Simulation summary

DFT (r2SCAN) run on B8O [Cm] finished: CBM effective mass = 1.10 m_0
r2SCAN+rVV10 run on CdTe [Pbca] finished: CBM effective mass = 0.13 m_0; vs experiment: CdTe (zincblende, F-43m): electron mass 0.1 m_e (300 K)
DFT (r2SCAN) run on Pb2CdS3 [Amm2] (remark: doubtful) finished: CBM effective mass = 0.54 m_0
r2SCAN+D3(BJ) run on CSe2 [Cmce], at 3 GPa finished: CBM effective mass = 0.72 m_0
r2SCAN+rVV10 run on C11H11N3S2 [P-1] finished: CBM effective mass = 3.50 m_0
r2SCAN+D3(BJ) run on InSbSSe2 [P3m1], under uniaxial strain of +1% in the [11-20] direction, other dimensions fixed finished: CBM effective mass = 0.18 m_0
optB86b-vdW run on SnCa2Te3 [P-3m1] finished: CBM effective mass = 0.22 m_0
BEEF-vdW run on CuAg2PO4 [P1] finished: CBM effective mass = 0.91 m_0
SCAN run on TiBr2I2 [Cmmm] (remark: doubtful) finished: CBM effective mass = 0.62 m_0
DFT (r2SCAN) run on Cr2Ca2CsH11 [I4/mmm] finished: CBM effective mass = 1.60 m_0
DFT (PBEsol) run on Mg2ZnCdTi2O8 [Imm2] finished: CBM effective mass = 0.75 m_0
r2SCAN+rVV10 run on PbRbCl3 [R-3] finished: CBM effective mass = 0.87 m_0
DFT (r2SCAN) run on Mo2Tl3NaO8 [P-3m1] finished: CBM effective mass = 2.20 m_0
r2SCAN+U+rVV10 run on Tl3Fe2Cl9 [P-3m1] finished: CBM effective mass = 5.80 m_0
rev-vdW-DF2 run on BiScLu2O6 [R3] finished: CBM effective mass = 2.25 m_0
r2SCAN+rVV10 run on C10H6N4O4 [P21/c] finished: CBM effective mass = 3.10 m_0
LDA+U run on BeLiKTe2 [P3m1] finished: CBM effective mass = 0.21 m_0
r2SCAN+rVV10 run on In2PoS2 [I41md] finished: CBM effective mass = 0.21 m_0
r2SCAN+U run on MgCoMnO4 [P2/m] finished: CBM effective mass = 3.10 m_0
r2SCAN+rVV10 run on Ba2ThBe2As4 [C2/m] finished: CBM effective mass = 0.33 m_0
r2SCAN+D4 run on C16H6S6 [C2/c] finished: CBM effective mass = 3.04 m_0
r2SCAN+rVV10 run on SnBiCsI6 [P312] finished: CBM effective mass = 1.40 m_0
HLE17 run on Sc2In2YN5 [R-3m] finished: CBM effective mass = 0.46 m_0
DFT (r2SCAN) run on Na3LuF6 [R3] finished: CBM effective mass = 0.58 m_0
DFT (r2SCAN) run on SnAg3F7 [Cm] finished: CBM effective mass = 0.46 m_0
DFT (r2SCAN) run on CsYTe3O8 [R-3] finished: CBM effective mass = 3.80 m_0
DFT (r2SCAN) run on Al2Ca3Si3O12 garnet finished: CBM effective mass = 0.64 m_0
r2SCAN+rVV10 run on rock-salt KBr [Fm-3m] finished: CBM effective mass = 0.39 m_0; vs experiment: electron mass 0.7 m_e (polaron, cyclotron resonance)
DFT (r2SCAN) run on BaSi2O4(OH)2·2H2O [P21/c] finished: CBM effective mass = 0.48 m_0
r2SCAN+U run on gamma-MnO2 [C2/m] finished: CBM effective mass = 1.00 m_0
r2SCAN+rVV10 run on Te17Se12 [P1] finished: CBM effective mass = 1.80 m_0
DFT (r2SCAN) run on Pb4Ti2Ta2O13 [Imm2] finished: CBM effective mass = 0.38 m_0